InSbSe3 (Pnma) / r2SCAN+rVV10 / vibrational entropy (50 K) 36.5 J/(mol K) / vibrational entropy (100 K) 88.5 J/(mol K) / vibrational entropy (200 K) 162.5 J/(mol K) / vibrational entropy (298 K) 210.0 J/(mol K) / vibrational entropy (600 K) 295.5 J/(mol K) / vibrational entropy (1000 K) 359.0 J/(mol K)
Mg7FeSi4O16 (P-1) / r2SCAN+U / vibrational entropy (50 K) 8 J/(mol K) / vibrational entropy (100 K) 59 J/(mol K) / vibrational entropy (200 K) 224 J/(mol K) / vibrational entropy (298 K) 389 J/(mol K) / vibrational entropy (600 K) 778 J/(mol K) / vibrational entropy (1000 K) 1109 J/(mol K)
Rb2Se2 (P-62m) / r2SCAN+rVV10 / vibrational entropy (50 K) 44.8 J/(mol K) / vibrational entropy (100 K) 97.2 J/(mol K) / vibrational entropy (200 K) 160.0 J/(mol K) / vibrational entropy (298 K) 198.8 J/(mol K) / vibrational entropy (600 K) 267.6 J/(mol K) / vibrational entropy (1000 K) 318.4 J/(mol K)
Ba2SrI6 (P-62m) / r2SCAN+rVV10 / vibrational entropy (50 K) 114.3 J/(mol K) / vibrational entropy (100 K) 241.2 J/(mol K) / vibrational entropy (200 K) 387.9 J/(mol K) / vibrational entropy (298 K) 476.1 J/(mol K) / vibrational entropy (600 K) 631.8 J/(mol K) / vibrational entropy (1000 K) 747.0 J/(mol K)
Ti2Pt2GaSb (I-42d) / r2SCAN / vibrational entropy (50 K) 17.4 J/(mol K) / vibrational entropy (100 K) 61.2 J/(mol K) / vibrational entropy (200 K) 139.2 J/(mol K) / vibrational entropy (298 K) 193.2 J/(mol K) / vibrational entropy (600 K) 294.0 J/(mol K) / vibrational entropy (1000 K) 369.6 J/(mol K)
ordered Cd0.75Zn0.25Te (P-43m) / r2SCAN+rVV10 / vibrational entropy (50 K) 19.2 J/(mol K) / vibrational entropy (100 K) 42.0 J/(mol K) / vibrational entropy (200 K) 72.6 J/(mol K) / vibrational entropy (298 K) 91.8 J/(mol K) / vibrational entropy (600 K) 126.2 J/(mol K) / vibrational entropy (1000 K) 151.4 J/(mol K)
zinc-blende HgSe (F-43m) / r2SCAN+rVV10 / vibrational entropy (50 K) 31.0 J/(mol K) / vibrational entropy (100 K) 54.4 J/(mol K) / vibrational entropy (200 K) 85.0 J/(mol K) / vibrational entropy (298 K) 104.2 J/(mol K) / vibrational entropy (600 K) 138.4 J/(mol K) / vibrational entropy (1000 K) 163.8 J/(mol K) [experiment: standard entropy = 98.5 J/(mol K) (α, 298 K)]
YbCoGe2 (Cmcm) / r2SCAN / vibrational entropy (50 K) 20.0 J/(mol K) / vibrational entropy (100 K) 56.4 J/(mol K) / vibrational entropy (200 K) 111.6 J/(mol K) / vibrational entropy (298 K) 148.0 J/(mol K) / vibrational entropy (600 K) 215.6 J/(mol K) / vibrational entropy (1000 K) 266.4 J/(mol K)
black arsenic (As) / r2SCAN+rVV10 / vibrational entropy (50 K) 5.1 J/(mol K) / vibrational entropy (100 K) 13.3 J/(mol K) / vibrational entropy (200 K) 26.7 J/(mol K) / vibrational entropy (298 K) 35.8 J/(mol K) / vibrational entropy (600 K) 52.6 J/(mol K) / vibrational entropy (1000 K) 65.3 J/(mol K) [experiment: As (α (grey), R-3m): standard entropy = 35.1 J/(mol K) (298.15 K)]
RbKAgF6 (Cm) / r2SCAN / vibrational entropy (50 K) 37.8 J/(mol K) / vibrational entropy (100 K) 104.4 J/(mol K) / vibrational entropy (200 K) 211.5 J/(mol K) / vibrational entropy (298 K) 287.1 J/(mol K) / vibrational entropy (600 K) 433.8 J/(mol K) / vibrational entropy (1000 K) 546.3 J/(mol K)
Sr2TiO(PO4)2 (Cc) / r2SCAN / vibrational entropy (50 K) 18 J/(mol K) / vibrational entropy (100 K) 66 J/(mol K) / vibrational entropy (200 K) 168 J/(mol K) / vibrational entropy (298 K) 253 J/(mol K) / vibrational entropy (600 K) 447 J/(mol K) / vibrational entropy (1000 K) 612 J/(mol K)
Pb8MnSi6O21 (R-3c) / r2SCAN+U / vibrational entropy (50 K) 126 J/(mol K) / vibrational entropy (100 K) 310 J/(mol K) / vibrational entropy (200 K) 619 J/(mol K) / vibrational entropy (298 K) 860 J/(mol K) / vibrational entropy (600 K) 1379 J/(mol K) / vibrational entropy (1000 K) 1811 J/(mol K)
MgHgSeS (R3m) / r2SCAN+rVV10 / vibrational entropy (50 K) 35.2 J/(mol K) / vibrational entropy (100 K) 68.0 J/(mol K) / vibrational entropy (200 K) 120.0 J/(mol K) / vibrational entropy (298 K) 155.6 J/(mol K) / vibrational entropy (600 K) 222.8 J/(mol K) / vibrational entropy (1000 K) 273.2 J/(mol K)
chalcopyrite zinc silicon arsenide (ZnSiAs2) (I-42d) / r2SCAN / vibrational entropy (50 K) 11.6 J/(mol K) / vibrational entropy (100 K) 37.6 J/(mol K) / vibrational entropy (200 K) 84.0 J/(mol K) / vibrational entropy (298 K) 117.6 J/(mol K) / vibrational entropy (600 K) 183.6 J/(mol K) / vibrational entropy (1000 K) 233.6 J/(mol K) [experiment: standard entropy = 133.9 J/(mol K)]
Ca4NF5 (Immm) / r2SCAN / vibrational entropy (50 K) 10 J/(mol K) / vibrational entropy (100 K) 52 J/(mol K) / vibrational entropy (200 K) 153 J/(mol K) / vibrational entropy (298 K) 234 J/(mol K) / vibrational entropy (600 K) 395 J/(mol K) / vibrational entropy (1000 K) 520 J/(mol K)
Ba2Cu2ThSe5 (C2/m) / r2SCAN+rVV10 / vibrational entropy (50 K) 64 J/(mol K) / vibrational entropy (100 K) 171 J/(mol K) / vibrational entropy (200 K) 322 J/(mol K) / vibrational entropy (298 K) 416 J/(mol K) / vibrational entropy (600 K) 588 J/(mol K) / vibrational entropy (1000 K) 715 J/(mol K)
indium metaphosphate (InP3O9) (Cc) / r2SCAN / vibrational entropy (50 K) 17 J/(mol K) / vibrational entropy (100 K) 57 J/(mol K) / vibrational entropy (200 K) 139 J/(mol K) / vibrational entropy (298 K) 211 J/(mol K) / vibrational entropy (600 K) 380 J/(mol K) / vibrational entropy (1000 K) 526 J/(mol K)
CrSnMoO6 (P42nm) / r2SCAN+U / vibrational entropy (50 K) 4.5 J/(mol K) / vibrational entropy (100 K) 25.2 J/(mol K) / vibrational entropy (200 K) 84.6 J/(mol K) / vibrational entropy (298 K) 142.2 J/(mol K) / vibrational entropy (600 K) 272.7 J/(mol K) / vibrational entropy (1000 K) 380.7 J/(mol K)
potassium hexafluororhodate(IV) (K2RhF6) (P-3m1) / r2SCAN / vibrational entropy (50 K) 32.4 J/(mol K) / vibrational entropy (100 K) 92.7 J/(mol K) / vibrational entropy (200 K) 193.5 J/(mol K) / vibrational entropy (298 K) 266.4 J/(mol K) / vibrational entropy (600 K) 411.3 J/(mol K) / vibrational entropy (1000 K) 522.9 J/(mol K)
ZnGaSnSb3 (Imm2) / r2SCAN+rVV10 / vibrational entropy (50 K) 41.4 J/(mol K) / vibrational entropy (100 K) 100.2 J/(mol K) / vibrational entropy (200 K) 186.6 J/(mol K) / vibrational entropy (298 K) 243.0 J/(mol K) / vibrational entropy (600 K) 345.6 J/(mol K) / vibrational entropy (1000 K) 421.2 J/(mol K)
MnAl2TiO6 (R3) / r2SCAN+U / vibrational entropy (50 K) 3 J/(mol K) / vibrational entropy (100 K) 21 J/(mol K) / vibrational entropy (200 K) 80 J/(mol K) / vibrational entropy (298 K) 141 J/(mol K) / vibrational entropy (600 K) 284 J/(mol K) / vibrational entropy (1000 K) 404 J/(mol K)
Al2SbAs (P-4m2) / r2SCAN+rVV10 / vibrational entropy (50 K) 13.6 J/(mol K) / vibrational entropy (100 K) 39.2 J/(mol K) / vibrational entropy (200 K) 84.4 J/(mol K) / vibrational entropy (298 K) 118.4 J/(mol K) / vibrational entropy (600 K) 184.0 J/(mol K) / vibrational entropy (1000 K) 234.0 J/(mol K)
MnFeSi (P-62m) / r2SCAN / vibrational entropy (50 K) 3.3 J/(mol K) / vibrational entropy (100 K) 16.8 J/(mol K) / vibrational entropy (200 K) 48.0 J/(mol K) / vibrational entropy (298 K) 72.6 J/(mol K) / vibrational entropy (600 K) 121.2 J/(mol K) / vibrational entropy (1000 K) 158.7 J/(mol K)
Rb2PtC2 (P-3m1) / r2SCAN / vibrational entropy (50 K) 39.5 J/(mol K) / vibrational entropy (100 K) 84.0 J/(mol K) / vibrational entropy (200 K) 142.0 J/(mol K) / vibrational entropy (298 K) 181.5 J/(mol K) / vibrational entropy (600 K) 258.5 J/(mol K) / vibrational entropy (1000 K) 318.5 J/(mol K)
MgNiSiO4 (Pnma) / r2SCAN+U / vibrational entropy (50 K) 2.8 J/(mol K) / vibrational entropy (100 K) 16.8 J/(mol K) / vibrational entropy (200 K) 59.5 J/(mol K) / vibrational entropy (298 K) 101.5 J/(mol K) / vibrational entropy (600 K) 199.5 J/(mol K) / vibrational entropy (1000 K) 282.1 J/(mol K)
ZnScInF6 (P312) / r2SCAN / vibrational entropy (50 K) 45.9 J/(mol K) / vibrational entropy (100 K) 106.2 J/(mol K) / vibrational entropy (200 K) 205.2 J/(mol K) / vibrational entropy (298 K) 279.0 J/(mol K) / vibrational entropy (600 K) 424.8 J/(mol K) / vibrational entropy (1000 K) 537.3 J/(mol K)
MgGeF4 (C2) / r2SCAN+rVV10 / vibrational entropy (50 K) 15.6 J/(mol K) / vibrational entropy (100 K) 45.6 J/(mol K) / vibrational entropy (200 K) 103.8 J/(mol K) / vibrational entropy (298 K) 150.0 J/(mol K) / vibrational entropy (600 K) 244.8 J/(mol K) / vibrational entropy (1000 K) 318.6 J/(mol K)
GaBF4 (Pnma) / r2SCAN / vibrational entropy (50 K) 39.6 J/(mol K) / vibrational entropy (100 K) 82.8 J/(mol K) / vibrational entropy (200 K) 139.2 J/(mol K) / vibrational entropy (298 K) 180.0 J/(mol K) / vibrational entropy (600 K) 265.8 J/(mol K) / vibrational entropy (1000 K) 336.6 J/(mol K)
LaCo3O6 (C2/m) / r2SCAN+U / vibrational entropy (50 K) 9 J/(mol K) / vibrational entropy (100 K) 31 J/(mol K) / vibrational entropy (200 K) 90 J/(mol K) / vibrational entropy (298 K) 150 J/(mol K) / vibrational entropy (600 K) 293 J/(mol K) / vibrational entropy (1000 K) 413 J/(mol K)
Ca2Pd3O8 (C2/m) / r2SCAN / vibrational entropy (50 K) 12 J/(mol K) / vibrational entropy (100 K) 47 J/(mol K) / vibrational entropy (200 K) 138 J/(mol K) / vibrational entropy (298 K) 224 J/(mol K) / vibrational entropy (600 K) 416 J/(mol K) / vibrational entropy (1000 K) 573 J/(mol K)
YCu2O4 (I41/a) / r2SCAN / vibrational entropy (50 K) 5.6 J/(mol K) / vibrational entropy (100 K) 27.3 J/(mol K) / vibrational entropy (200 K) 81.2 J/(mol K) / vibrational entropy (298 K) 129.5 J/(mol K) / vibrational entropy (600 K) 235.2 J/(mol K) / vibrational entropy (1000 K) 320.6 J/(mol K)
LuY15O24 (C2) / r2SCAN / vibrational entropy (50 K) 36 J/(mol K) / vibrational entropy (100 K) 168 J/(mol K) / vibrational entropy (200 K) 504 J/(mol K) / vibrational entropy (298 K) 796 J/(mol K) / vibrational entropy (600 K) 1416 J/(mol K) / vibrational entropy (1000 K) 1904 J/(mol K)